compound; theory; volume of the unit cell [Å³]; number of formula units Z
kesterite-type CZTS; r2SCAN meta-GGA; 317.0; 2